Calculated properties

[PBEsol] Cs₂AuBr (space group Cmcm, no. 63): lowest ω_opt(Γ) (< 0 if imaginary) = 14.65 cm-1
[r2SCAN + SOC] RbAg(SO4)2 (space group C2/m): spin-splitting energy ΔE (VB) = 0.00 meV, k-linear spin-splitting coefficient of the valence band = 0.00 eV Å, spin splitting ΔCB = 0.00 meV, conduction-band spin-splitting coefficient α = 0.00 eV Å
[r2SCAN] Nb₃Mn₈Ga (space group R3m, no. 160): avg. Bader charge (Nb) = 0.70 e, avg. Bader charge (Mn) = -0.24 e, avg. Bader charge (Ga) = -0.19 e
[r2SCAN+rVV10 shifted to the HSE06 gap] C₆H₁₂N₂O₈ (space group P2₁/c, no. 14): direct absorption edge (α = 1 μm⁻¹) = 5.65 eV, computed absorption threshold measured from the band-gap energy = 0.08 eV, direct absorption edge (α = 10 μm⁻¹) = 6.92 eV, α_dir(589 nm) = 0.00 per μm, ideal solar cell efficiency for a 0.5 μm thick absorber with direct absorption only = 0.0 %
[r2SCAN shifted to the HSE06 gap] CsKPdF₆ (space group P3m1, no. 156): refractive index in the long-wavelength limit = 1.61, ion-clamped dielectric constant = 2.60, index of refraction at 589 nm = 1.64, optical anisotropy Δn in the long-wavelength limit = 0.026, birefringence at 589 nm = 0.028, Abbe value = 36
[r2SCAN + SOC] Ir₂CrGe (space group I4/mmm, no. 139): MAE density = -15.3 MJ/m³, magnetocrystalline anisotropy energy = -5.3 meV per magnetic atom
[r2SCAN] ordered Cd₀.₅Zn₀.₅S (space group Cm, no. 8): band gap pressure coefficient = 43.1 meV/GPa, computed hydrostatic deformation potential of the gap (dE_g/dlnV) = -2.95 eV, computed derivative of the smallest direct gap with respect to ln V = -2.95 eV, incompressibility K = 68.6 GPa; vs expt.: Cd0.5Zn0.5S (alloy): pressure slope of the gap 53 meV/GPa
[linear response in r2SCAN] Sc₂Mg₂Ag (space group I4/mmm, no. 139): electron-phonon mass enhancement parameter λ at the r2SCAN level = 0.39
[r2SCAN with HSE06 band edges] Cs2HfF6 (space group P-3m1), interstitial H, in the growth that favours it most: formation energy with the Fermi level at midgap = 0.98 eV
[r2SCAN] Zr2IrPt (space group Amm2), 193Ir Mössbauer spectrum: Ir isomer shift relative to Ir metal = 1.86 mm/s
[HSE06 + SOC] AlAs/GaAs heterostructure grown on AlAs(001): conduction band offset Ec(GaAs) − Ec(AlAs) = -0.118 eV, valence band offset Ev(AlAs) − Ev(GaAs) = -0.603 eV, computed energy gap of AlAs = 1.992 eV, computed energy gap of GaAs = 1.271 eV; vs expt.: the interface of GaAs with AlAs: conduction band offset 0.29 eV (AlAs's edge is the higher, 300 K), valence band offset 0.44 eV (GaAs's edge is the higher, 300 K)
[r2SCAN] Nb₂Zn₃Al₃ (space group Pmmm, no. 47): E_form = -0.34 eV atom⁻¹
[r2SCAN+D4] Cs2AgBiBr6 (space group Fm-3m): V/N = 36.0 A^3/atom
[HSE06] Mg₂AgInSe₄ (space group I4̄2m, no. 121): computed widest DOS gap near the Fermi level EF = 2.225 eV, computed ε(lowest unoccupied) − ε(highest occupied) = 2.225 eV
[LDA] SbSe₂ (space group C2/m, no. 12) (remark: doubtful): CBM effective mass = 0.25 m_0
[r2SCAN] MgRh4 (space group I4/m), (101) surface, ending in half a plane of Mg over Rh: work function Φ = 4.10 eV